amorphous Sb₁₅Te₅₆Se₉S₂₀ (at.%) by r2SCAN+rVV10 (remark: a learned potential made the glass; this method failed its lab check; its conductivities tend to be low) => 600 K thermal conductivity by the Allen-Feldman (AF) method 0.144 W/mK
LiBaAuSe2 [Cmme] by r2SCAN+rVV10 => lithium electric field gradient (V_zz) -0.058 ×10²¹ V/m², asymmetry parameter of the electric field gradient at Li 0.55, Li quadrupolar coupling magnitude 0.056 MHz, Li NQR frequency ν_NQR (highest line) 0.029 MHz, barium electric field gradient (V_zz) -1.43 ×10²¹ V/m², asymmetry parameter of the electric field gradient at Ba 0.63
Fe5Sn(PO4)6 [R3] by hybrid DFT (HSE06) => ε_∞ 3.30, refractive index 1.82, birefringence magnitude 0.045, sub-bandgap reflectance 0.084, optical polarizability 45.5 Å³ per formula unit
Nb₆ScKCl₁₈ [R3] by DFT (r2SCAN) => mean atomic volume 24 Å³ per atom
stibnite (antimony(III) sulfide) by BLYP (remark: it relaxed far from the starting structure) => enthalpy of formation -0.2 eV per atom; vs experiment: formation enthalpy = -158 kJ/mol (orthorhombic)
Ir₃Ge₂ [Cmcm] by DFT (r2SCAN) => density of states at the Fermi level with spin-orbit coupling 0.33 per eV per atom
beta-silicon nitride, carbon dopant on a silicon site complexed with a hafnium dopant on a silicon site (C_Si–Hf_Si) by hybrid DFT (HSE06) => association energy for Fermi energy at the valence band edge (isolated defects minus complex) 1.05 eV, association energy for Fermi energy at mid-gap (isolated defects minus complex) 0.78 eV, association energy for neutral pair from neutral constituents (isolated defects minus complex) 0.78 eV
CsRb2PaS4 [C2/m] by r2SCAN+rVV10 => enthalpy of formation -1.7 eV per atom